First-principles data

compound, space group, functional, result
monoclinic Y2NiSn3, Cm, r²SCAN, shear modulus 32.4 GPa; Young's modulus 85.3 GPa; Poisson ratio 0.32; density 7.06 g/cm³; hydrostatic bulk modulus 77.7 GPa; universal anisotropy index 1.2
tetragonal Ta5Ni4As4, I4/m, r²SCAN, shear modulus 89.4 GPa; Young's modulus 235 GPa; Poisson ratio 0.32; density 12.8 g/cm³; hydrostatic bulk modulus 212 GPa; universal anisotropy index 0.10
tetragonal ScMgSn2, I4/mmm, r²SCAN, shear modulus 27.9 GPa; Young's modulus 73.1 GPa; Poisson ratio 0.31; density 5.63 g/cm³; hydrostatic bulk modulus 62.9 GPa; universal anisotropy index 0.86
tetragonal LaPd2P2, P4/nmm, r²SCAN, shear modulus 52.3 GPa; Young's modulus 139 GPa; Poisson ratio 0.32; density 7.62 g/cm³; hydrostatic bulk modulus 131 GPa; universal anisotropy index 0.15
monoclinic SrIn2Sn, P21/m, r²SCAN, shear modulus 11.9 GPa; Young's modulus 32.1 GPa; Poisson ratio 0.35; density 5.80 g/cm³; hydrostatic bulk modulus 35.3 GPa; universal anisotropy index 1.4
BaAgGa6, P4/mmm, r²SCAN, shear modulus 30.0 GPa; Young's modulus 76.9 GPa; Poisson ratio 0.28; density 6.54 g/cm³; hydrostatic bulk modulus 59.1 GPa; universal anisotropy index 0.19
orthorhombic Co3MnO4, Pmn21, r2SCAN+U, shear modulus 34 GPa; Young's modulus 93 GPa
triclinic Ba8Cu8O19, P1, r²SCAN, shear modulus 44 GPa; Young's modulus 115 GPa